First-principles data

Task: estimate the r2SCAN result for Zr2CoGe in P21/m, #11.
Answer: bulk modulus 131 GPa

Q: What does r2SCAN give for Sc5Pd2 in Cccm, #66?
A: The bulk modulus is 83 GPa.

Q: What does r2SCAN give for Sr2IrPd3Ge4 in P-4m2, #115?
A: The bulk modulus is 98 GPa.

Q: What does r2SCAN give for Ba2Pt6GeB in R-3m, #166?
A: The bulk modulus is 126 GPa.

Q: What does HSE06 give for AlRuGa in Cmcm, #63?
A: The bulk modulus is 187 GPa.

Task: estimate the r2SCAN result for Nb2MoAl in P4/mmm, #123.
Answer: bulk modulus 182 GPa

Task: estimate the r2SCAN result for Mn2FeZnN in P4/mmm, #123.
Answer: bulk modulus 144 GPa

Task: estimate the PBEsol result for Zr3SeS2 in R32.
Answer: bulk modulus 145 GPa

Q: What does r2SCAN give for Hf2Zr3Ru4Pt2 in I4/mmm, #139?
A: The bulk modulus is 196 GPa.

Task: estimate the r2SCAN result for Zr6P2S in C2/m, #12.
Answer: bulk modulus 131 GPa

Q: What does SevenNet-0 (machine-learned potential) give for LaY2TiO in P4/mmm, #123?
A: The bulk modulus is 66 GPa.

Task: estimate the PBEsol result for TaNbV in Imma.
Answer: bulk modulus 201 GPa

Q: What does r2SCAN+U give for sodium ferrate in Fd-3m, #227?
A: The bulk modulus is 62 GPa.

Task: estimate the r2SCAN+rVV10 result for CuMnIn4Se8 in R3m, #160.
Answer: bulk modulus 66 GPa

Q: What does r2SCAN give for Sc2NiRu in P4/mmm, #123?
A: The bulk modulus is 136 GPa.

Task: estimate the r2SCAN result for CuAl3Se5 in P1, #1.
Answer: bulk modulus 46 GPa

Task: estimate the r2SCAN result for Ag2ScF6 in Pnnm, #58.
Answer: bulk modulus 33 GPa

Task: estimate the r2SCAN+rVV10 result for Pt2CuAg in R-3m, #166.
Answer: bulk modulus 208 GPa

Q: What does r2SCAN give for Ti5B2Te in I4/mcm, #140?
A: The bulk modulus is 146 GPa.

Q: What does r2SCAN+rVV10 give for Ge2SbSe3 in P21/m, #11?
A: The bulk modulus is 25 GPa.

Q: What does r2SCAN+U give for KFe(SeO3)2 in P-3m1, #164?
A: The bulk modulus is 49 GPa.

Task: estimate the r2SCAN+rVV10 result for KNbS2 in R3m.
Answer: bulk modulus 81 GPa

Q: What does r2SCAN give for ScTaFe2 in Fm-3m, #225?
A: The bulk modulus is 116 GPa.

Q: What does r2SCAN give for Gd2Ni3Si5 in Ibam, #72?
A: The bulk modulus is 141 GPa.

Q: What does PBEsol give for Co2PdZn2 in I4/mmm, #139?
A: The bulk modulus is 173 GPa.

Task: estimate the r2SCAN result for Pt2TiSi in Cmcm, #63.
Answer: bulk modulus 220 GPa

Q: What does r2SCAN give for Ti14W4B4C17 in P-3m1, #164?
A: The bulk modulus is 286 GPa.

Q: What does r2SCAN give for VRh4Zn2Ga in P4/mmm, #123?
A: The bulk modulus is 220 GPa.

Task: estimate the r2SCAN+rVV10 result for scandium(III) sulfide in Fddd, #70.
Answer: bulk modulus 64 GPa

Task: estimate the r2SCAN result for ScZr2Zn6 in P6/mmm, #191.
Answer: bulk modulus 105 GPa

Task: estimate the r2SCAN result for tricalcium aluminate in I4/mmm, #139.
Answer: bulk modulus 150 GPa

Q: What does r2SCAN give for Sc4Rh7Ge6 in Im-3m?
A: The bulk modulus is 166 GPa.